According to r2SCAN+SOC, ZrTi3N2 in Amm2 has a unit cell volume (12 atoms) of 158.8 Å³. At the rev-vdW-DF2 level, PbSiCSn in No. 160 shows a unit cell volume (hexagonal axes, Z = 6) of 503.7 Å³. According to r2SCAN+rVV10, CaPb2SnTe4 in No. 123 has a volume of the conventional unit cell of 265.3 Å³ and a number of atoms in the cell of 8. According to MACE-MPA-0 (machine-learned potential), ReIr3 in No. 194 has a unit cell volume of 115.0 Å³ and a number of atoms in the cell of 8. According to Stillinger-Weber (force field), Hg5SSe3Te in No. 44 has a cell volume V of 570.4 Å³ and a number of formula units Z of 2. According to PET-OMAD-S (machine-learned potential), Zn5S2SeTe2 in No. 119 has a volume of the conventional unit cell of 463.0 Å³ and a number of formula units Z of 2. According to HSE06, CsSmCdSe3 in No. 63 has a unit-cell volume of 798.7 Å³, a number of formula units Z of 4 and a volume per atom of 33.28 Å³. According to MACE-MPA-0+D3(BJ) (machine-learned potential), ilmenite cadmium metastannate has a unit cell volume (hexagonal axes, Z = 6) of 397.1 Å³. At the WC level, NaLaPb2O6 in No. 121 shows a cell volume V of 296.5 Å³ and a number of formula units Z of 2. At the BEEF-vdW level, GeSb2Te4 in R3m shows a cell volume (hexagonal axes) of 716.7 Å³ and a number of atoms in the cell of 21. At the r²SCAN level, YRh4Ga2Al in No. 166 shows a unit cell volume (hexagonal axes, Z = 3) of 360.5 Å³ and a volume per atom of 15.02 Å³. At the GGA-PBEsol level, MoIr4Al3 in No. 123 shows a conventional cell volume of 111.5 Å³, a number of atoms in the cell of 8 and a volume per atom of 13.94 Å³.